DFT results

orthorhombic Ca<sub>2</sub>CdO<sub>3</sub> (Immm)
functional: PBEsol
mean atomic volume: 13.3 Å³/atom

triclinic C<sub>13</sub>H<sub>8</sub>N<sub>4</sub>O (P-1)
functional: r²SCAN+rVV10
hole effective mass at 21° from [110]: 3.1 mₑ
effective mass of holes in the [1−10] direction: 11 mₑ

Ag2Ga2GeO6 (C2/m)
functional: r²SCAN
phonon free energy at 50 K: 66 meV per atom
phonon free energy at 100 K: 64 meV per atom
phonon free energy at 200 K: 54 meV per atom
phonon free energy at 298 K: 36 meV per atom
phonon free energy at 600 K: -53 meV per atom
phonon free energy at 1000 K: -227 meV per atom

tetragonal ordered Ba<sub>0.75</sub>Ca<sub>0.25</sub>Ag (P4/mmm)
functional: r²SCAN
reflectance (λ = 450 nm): 48 %
reflectance (λ = 550 nm): 42 %
reflectance (λ = 633 nm): 34 %
reflectance (λ = 650 nm): 35 %

trigonal CaMgSnF<sub>6</sub> (P312)
functional: r²SCAN with spin–orbit coupling
spin splitting ΔE<sub>VB</sub>: 1 meV
conduction band spin-splitting energy: 0.00 meV

orthorhombic NaLiBeF<sub>4</sub> (Pnma)
functional: r²SCAN
NN Be–F separation: 1.53 Å
NN Li–F separation: 1.99 Å
NN Na–F separation: 2.22 Å

rhombohedral KBH<sub>4</sub> (R-3m)
functional: r²SCAN shifted to the HSE06 gap
threshold energy for direct absorption of 1 per micrometer: 7.70 eV
calculated offset of the absorption onset above the band gap: 0.31 eV
threshold energy for direct absorption of 10 per micrometer: 7.79 eV
α<sub>direct</sub> at λ = 589 nm: 0.00 per μm
limiting efficiency of a 0.5-micrometre-thick solar cell based on the direct absorption spectrum: 0.0 %

NiO, 2D sheet, in the SnO lattice
functional: PBEsol
remark: doubtful
mean nearest-neighbour (NN) spacing: 1.906 Å
thickness between the outermost atoms: 0.475 Å
avg. NN distance at the Ni site (4 neighbors): 1.906 Å

NaMoTeO6 (P-31c)
functional: HSE06
calculated electronic band gap: 1.74 eV

La2NbIr4Ge3 (P-4m2)
functional: r²SCAN
real part ε<sub>1</sub> of the complex permittivity for 633 nm light: 11
imaginary part of the dielectric function at 633 nm: 14

trigonal Ta<sub>2</sub>C (P-31m)
functional: r²SCAN
occupation n_5d per Ta atom: 3.9
normalized first moment of the occupied Ta 5d projected density of states about E<sub>F</sub>: -2.82 eV
occupation n_2p per C atom: 3.3
normalized first moment of the occupied C 2p projected density of states about E<sub>F</sub>: -4.54 eV

TiO<sub>2</sub>(100) [P4<sub>2</sub>/mnm] deposited on cubic NaI(100)
functional: r²SCAN+rVV10 with HSE06 band edges
barrier height for holes going from TiO<sub>2</sub> to NaI: -1.67 eV
barrier height for electrons going from NaI to TiO<sub>2</sub>: -2.76 eV

trigonal W(N<sub>3</sub>)<sub>6</sub> (P-3)
functional: HSE06
calculated electronic band gap: 2.73 eV

hexagonal YZr<sub>2</sub>Al<sub>6</sub> (P6/mmm)
functional: r²SCAN
ω<sub>p</sub>: 4.47 eV
rms band velocity at the Fermi level: 6.81 ×10⁵ m/s
bulk resistivity × electron mean free path: 17.2 ×10⁻¹⁶ Ω m²
minimum unscreened plasma frequency: 2.69 eV
ω<sub>p</sub>,max: 6.74 eV
ρλ along the most favorable axis: 8.06 ×10⁻¹⁶ Ω m²

trigonal Rb<sub>3</sub>Pb<sub>2</sub>CoF<sub>9</sub> (P-3m1)
functional: r²SCAN+U
NN Co–F separation: 2.04 Å
NN Pb–F separation: 2.38 Å
NN Rb–F separation: 3.17 Å

orthorhombic Ni(O<sub>2</sub>)F (C222<sub>1</sub>)
functional: r²SCAN+U
reflectance (λ = 450 nm): 17 %
reflectance (λ = 550 nm): 10 %
reflectance (λ = 633 nm): 37 %
reflectance (λ = 650 nm): 38 %

chalcopyrite CdSnAs<sub>2</sub> (I-42d), arsenic-on-cadmium antisite, growth conditions giving the lowest defect formation energy
functional: r²SCAN+rVV10 with HSE06 band edges
remark: further charges may be stable
defect formation energy of the +3 charge state for E<sub>F</sub> at the valence band edge: 1.64 eV
defect formation energy of the +1 charge state for E<sub>F</sub> at the valence band edge: 1.04 eV

(010)-oriented perovskite CaHfO<sub>3</sub> surface
functional: r²SCAN
γ<sub>surf</sub>: 1.38 J/m^2

cubic C(100) deposited on cubic Ho<sub>2</sub>O<sub>3</sub>(110)
functional: r²SCAN+rVV10 with HSE06 band edges
remark: 4f levels left out
barrier height for holes going from C to Ho<sub>2</sub>O<sub>3</sub>: 2.06 eV
barrier height for electrons going from Ho<sub>2</sub>O<sub>3</sub> to C: 1.82 eV

monoclinic AgAuO<sub>2</sub> (P2<sub>1</sub>/c)
functional: HSE06 with spin–orbit coupling
900 K thermoelectric power (TEP) without doping: -427 μV/K

monoclinic ZnFeAs<sub>2</sub>O<sub>7</sub> (P2<sub>1</sub>/c)
functional: HSE06
maximum absolute local magnetic moment on Fe (atomic-sphere integration): 3.38 μ_B

Mg(OH)2 on PtSeTe
functional: r²SCAN+rVV10 with HSE06 band edges
barrier height for electrons going from PtSeTe to Mg(OH)<sub>2</sub>: 2.63 eV

triclinic Ca<sub>3</sub>Ga<sub>3</sub>N<sub>5</sub> (P-1)
functional: HSE06
calculated E<sub>g</sub> (direct): 2.92 eV
calculated band-gap energy (incl. SOC): 2.92 eV

Ba/InAs(001)
functional: r²SCAN with HSE06 band edges
remark: this method failed a lab check: a barrier's change between two contacts on one III–V crystal; this method failed a lab check: a barrier's change between two nitrides or other such compounds on Si or Ge
Schottky barrier Φ<sub>n</sub>: -0.683 eV
Schottky barrier Φ<sub>p</sub>: 0.933 eV

tetragonal Ca<sub>5</sub>Pd<sub>4</sub>Au (P4/mmm)
functional: r²SCAN
abs. cross section per particle volume (small sphere in water, 400–700 nm): 39 μm²/μm³
abs. cross section per particle volume (small sphere in water, 700–1350 nm): 3.3 μm²/μm³

tetragonal CaMg<sub>14</sub>FeO<sub>16</sub> (P4/mmm)
functional: HSE06
maximum absolute local magnetic moment on Fe (atomic-sphere integration): 3.46 μ_B

B2 IrAl, T/K = 300
functional: r²SCAN
remark: metallic, and in good metals electrons carry most of the heat; the lattice part leaves out scattering by electrons, so may be too high
Wiedemann–Franz electronic thermal conductivity at room temperature: 230 W m⁻¹ K⁻¹
κ<sub>ph</sub>: 46 W m⁻¹ K⁻¹
lattice thermal conductivity κ<sub>l</sub> in the absence of isotopic disorder: 48 W m⁻¹ K⁻¹
κ<sub>L</sub> at 100 nm grain size: 26 W m⁻¹ K⁻¹
phonon thermal diffusivity D<sub>ph</sub>: 17 mm²/s
heat capacity at constant volume (C<sub>v</sub>): 2.75 MJ/(m³ K)
mode-heat-capacity-weighted average anharmonic linewidth as a percentage of frequency: 0.36

orthorhombic LiPaTiSe<sub>4</sub> (Imma)
functional: r²SCAN+rVV10
NN Li–Se separation: 2.53 Å
NN Ti–Se separation: 2.65 Å
NN Pa–Se separation: 2.79 Å

orthorhombic Y<sub>2</sub>Ti<sub>2</sub>O<sub>7</sub> (Cmc2<sub>1</sub>)
functional: r²SCAN
average QTAIM atomic volume of Y: 12.6 Å3
average QTAIM atomic volume of Ti: 7.0 Å3
average QTAIM atomic volume of O: 13.0 Å3

Mn2VO5 (C2/c)
functional: HSE06
calculated electronic band gap: 1.83 eV

monoclinic Li<sub>4</sub>Ca<sub>3</sub>Si<sub>2</sub>N<sub>6</sub> (C2/m), holes
functional: r²SCAN with spin–orbit coupling
Seebeck coefficient at 600 K and a carrier concentration of 1e+18 cm⁻³: 674 μV/K
Seebeck coefficient at 600 K and a carrier concentration of 1e+19 cm⁻³: 475 μV/K
Seebeck coefficient at 600 K and a carrier concentration of 1e+20 cm⁻³: 279 μV/K
Seebeck coefficient at 600 K and a carrier concentration of 1e+21 cm⁻³: 100 μV/K

TbCl2F (C2/c)
functional: r²SCAN
Fröhlich polaron coupling constant for holes: 6.62
average ħω_LO: 34 meV